Computed values

* Al2O3 (Cmcm, #63): r2SCAN unit cell volume (100 atoms) 1086 Å³